First-principles data

Task: estimate the r2SCAN+rVV10 result for TaPbO₄ [#15].
Answer: volume of the conventional unit cell 625.0 Å³ and number of atoms in the cell 48

Task: estimate the r2SCAN result for In₂Al₂NPAs₂ [#25].
Answer: cell volume (8 atoms) 168.1 Å³

Task: estimate the r2SCAN+rVV10 result for CaKI₃ [#63].
Answer: cell volume V (20 atoms) 788.6 Å³

Task: estimate the r2SCAN result for Ni₅FeGe₂ [#141].
Answer: cell volume V (Z = 4) 361.9 Å³

Task: estimate the r2SCAN result for Ni9Si2As [P-3m1].
Answer: cell volume V (Z = 1) 127.8 Å³

Q: What does r2SCAN give for Mg₃GeC₂N₆ [#12]?
A: The volume of the unit cell is 281.7 Å³ and the number of formula units Z is 2.

Task: estimate the rVV10 result for ordered TiS₀.₅Se₀.₅Te [#156].
Answer: conventional cell volume (6 atoms) 147.5 Å³

Task: estimate the EAM (force field) result for AuPt₃ [#15].
Answer: volume of the conventional unit cell 258.7 Å³ and number of atoms in the cell 16

Task: estimate the r2SCAN result for Hf₄GeC₂As [#187].
Answer: volume of the unit cell (8 atoms) 126.6 Å³

Q: What does BEEF-vdW give for Al₅FeHf [#123]?
A: The unit cell volume (7 atoms) is 113.0 Å³ and the volume per atom is 16.15 Å³.

Q: What does PBEsol give for Al₃Hf₄C₆ [#194]?
A: The unit-cell volume (Z = 2) is 306.8 Å³ and the volume per atom is 11.80 Å³.

Q: What does r2SCAN give for MnCu₃LiSe₄ [#215]?
A: The unit cell volume is 182.8 Å³ and the number of formula units Z is 1.

Task: estimate the PBEsol result for GaCrP [P-62m].
Answer: volume of the unit cell 114.9 Å³ and number of formula units Z 3

Task: estimate the PBEsol+U result for HfZnO₃ [#161].
Answer: unit cell volume (hexagonal axes, 30 atoms) 345.4 Å³

Task: estimate the EAM (force field) result for AlCu₂Pt [#123] (remark: doubtful: it relaxed to a cell whose proportions differ from the given one's by over 8%).
Answer: cell volume (4 atoms) 52.65 Å³ and volume per atom 13.16 Å³

Task: estimate the r2SCAN result for SnCs₂H₆ [#225].
Answer: cell volume V (Z = 4) 715.5 Å³

Q: What does rev-vdW-DF2 give for Pt₃Hf₂S₅Se₅ [#156]?
A: The volume of the conventional unit cell (Z = 1) is 316.4 Å³.

Task: estimate the HSE06+D3 result for C₃H₅AuClN [#11].
Answer: conventional cell volume (22 atoms) 284.3 Å³

Q: What does MACE-MPA-0 (machine-learned potential) give for Ti₂TaBa₃O₉ [#123]?
A: The cell volume is 204.8 Å³ and the number of formula units Z is 1.

Task: estimate the Stillinger-Weber (force field) result for ordered Cd₀.₁₂₅Hg₀.₁₂₅Zn₀.₇₅Te [#156].
Answer: unit cell volume 474.5 Å³, number of atoms in the cell 16 and volume per atom 29.66 Å³

Q: What does BEEF-vdW give for ZnRu₃SiGe [#139]?
A: The unit cell volume is 326.3 Å³ and the number of formula units Z is 4.

Task: estimate the MACE-MPA-0 (machine-learned potential) result for VTiCN [Cm].
Answer: unit cell volume 74.06 Å³ and number of atoms in the cell 8

Task: estimate the PBE result for Cr₄K₃O₈ [#166].
Answer: unit cell volume (hexagonal axes, 45 atoms) 575.5 Å³

Q: What does PET-OMat-S (machine-learned potential) give for Mg₄KAs₃ [#123]?
A: The unit cell volume is 207.9 Å³ and the number of atoms in the cell is 8.

Q: What does MACE-MPA-0 (machine-learned potential) give for Cd₂Pt [#225]?
A: The unit cell volume is 267.6 Å³ and the number of formula units Z is 4.

Task: estimate the r2SCAN result for CaB₂TeO₆ [#14].
Answer: unit-cell volume 491.2 Å³, number of formula units Z 4 and volume per atom 12.28 Å³

Q: What does r2SCAN+rVV10 give for V₂CsBr₆ [#162]?
A: The volume of the unit cell (Z = 1) is 311.6 Å³.

Task: estimate the r2SCAN result for NiSc₃Si₃ [#12].
Answer: cell volume 466.5 Å³ and number of formula units Z 4

Q: What does HSE06 give for ZnMg₄S₃Se₂ [#8]?
A: The unit cell volume is 469.6 Å³ and the number of formula units Z is 2.

Q: What does PET-OMat-S (machine-learned potential) give for ordered Zr₀.₅Ti₀.₅W₂Mo₃ [#12]?
A: The volume of the unit cell is 391.0 Å³ and the number of atoms in the cell is 24.

Q: What does optB86b-vdW give for GaAlSc₄N₂ [#187]?
A: The volume of the unit cell is 126.7 Å³ and the number of formula units Z is 1.

Task: estimate the r2SCAN+rVV10 result for KCsSiTeS₂ [#12].
Answer: volume of the unit cell 795.1 Å³, number of formula units Z 4 and volume per atom 33.13 Å³